ZnSnS in P21; r2SCAN+rVV10; crystallographic density Dx: 4.91 g/cm^3; decomposition energy (negative if stable): 65 meV per atom; cohesive energy (E_coh): 3.33 eV per atom
P-3m1 Co2AlSi2(0001) on I4/mmm CaO2(001); r2SCAN+rVV10; minimum distance across the interface d_min: 1.58 Å; interface dipole Δ: 2.25 eV
Ge2Si2O7 in C2/c; r²SCAN; volume: 11.7 Å3/atom
Hf3Co2Ga4 in P-6; r²SCAN; plasma energy: 2.02 eV; Fermi velocity vF (rms): 2.67 ×10⁵ m/s; ρ0 × λ: 35.0 ×10⁻¹⁶ Ω m²; lowest free-carrier plasma energy: 1.99 eV; maximum plasma frequency: 2.04 eV; ρλ along the most favorable axis: 31.4 ×10⁻¹⁶ Ω m²
YAlSe3 in Pm; r2SCAN+rVV10; B0: 24 GPa
In0.375Ga0.625As/In0.5625Ga0.4375P on a (001) In0.25Ga0.75As substrate; HSE06 + spin-orbit coupling; conduction band offset (In0.5625Ga0.4375P relative to In0.375Ga0.625As): 0.445 eV; valence band offset (In0.375Ga0.625As relative to In0.5625Ga0.4375P): 0.446 eV; theoretical Eg(In0.375Ga0.625As): 0.770 eV; theoretical Eg(In0.5625Ga0.4375P): 1.66 eV
Ag2HgSiTe2Se2 in C2; HSE06; theoretical Eg (direct): 0.84 eV; bandgap calculated with spin–orbit coupling (SOC): 0.68 eV; crystallographic density Dx: 6.21 g/cm^3; decomposition energy (negative if stable): 57 meV per atom
cubic double perovskite Ba2ZnUO6(110) surface; the study of adsorption in HSE06 (starting from r2SCAN's structures); HSE06-calculated hydrogen adsorption energy ΔE_H: -0.85 eV
BaCoF5 in P212121; r2SCAN+U; ⟨V_Bader⟩(Ba): 23.0 Å3; ⟨V_Bader⟩(Co): 7.1 Å3; ⟨V_Bader⟩(F): 13.6 Å3
monoclinic sodium hexafluoroaluminate; r²SCAN; E_above_hull: 0.0 meV per atom; cohesive energy (E_coh): 4.61 eV per atom; crystallographic density Dx: 3.02 g/cm^3; vs expt.: density = 2.9 g/cm³ (cryolite, monoclinic)
Ag2GeS2Te in Cmc21; r²SCAN; average electron effective mass: 0.13 m_e
LaNiAuGe2 in I-4m2; r²SCAN; electric field gradient Vzz at Ni: 0.86 ×10²¹ V/m²; quadrupole asymmetry parameter for nickel: 0.00